Simulation summary

CsCd5Cl11 [C2/m]
functional: r²SCAN+rVV10
energy above hull: 66 meV/atom
cohesive energy: 2.78 eV/atom
density: 3.86 g/cm³

In2Ga3 [R-3m]
functional: r2SCAN
permittivity at 633 nm (ε1): -50
permittivity at 633 nm (ε2): 20

BaNiZn4 [Immm]
functional: r2SCAN
plasma frequency: 2.99 eV
rms Fermi velocity: 4.07 ×10⁵ m/s
resistivity times mean free path: 25.1 ×10⁻¹⁶ Ω m²
lowest plasma frequency: 2.43 eV
highest plasma frequency: 3.30 eV
resistivity times mean free path along best axis: 21.5 ×10⁻¹⁶ Ω m²

Ba5As2O2 [Fmmm]
functional: r²SCAN+rVV10 shifted to the HSE06 gap
refractive index at 589 nm (along a): 3.01
refractive index at 589 nm (along b): 2.98
refractive index at 589 nm (along c): 2.66

TiAuAl2 [P4/mmm]
functional: r2SCAN
volume: 16.1 Å³/atom

PbCu2O3 [Cmmm], with the lattice vectors of BaCu2O3
functional: MACE-MPA-0 (machine-learned potential)
lowest optical phonon at the zone centre (negative if imaginary): -194.4 cm⁻¹

Na2MnGe2Se6 [I4/mcm]
functional: r²SCAN+rVV10
highest phonon frequency: 314 cm-1
mean phonon frequency: 145 cm-1
Debye temperature of the mean phonon frequency: 279 K
widest phonon gap: 15 cm-1
zero point energy: 27.0 meV/atom
isochoric specific heat at 298 K: 0.362 J/(g K)

Sr3CaMnO6 [R-3c], temp. 600 K
functional: r²SCAN+U
frequency below which heat is carried in 100 nm grains (50%): 91 cm-1
frequency below which heat is carried in 100 nm grains (90%): 300 cm-1